Calculated properties

r²SCAN gives Ti2CuPd5 [I4/mmm] (remark: doubtful: the cell and its end members may not have kept one structure) an energy relative to the composition-weighted average of TiPd3 and TiCu3 in their Pm-3m forms of -1.108 meV per atom.